DFT results

With r2SCAN, we obtain for SrFe₂P₄ (I4/mmm, tetragonal) a computed band gap of 0.00 eV.